Simulation summary

- P63/mmc Zr2InN(0001) on Pa-3 ZnSe2(110): r2SCAN+rVV10 with HSE06 band edges (remark: this method failed a lab check: a barrier's change between two metals on one substrate) electron injection barrier 0.60 eV, hole injection barrier 1.05 eV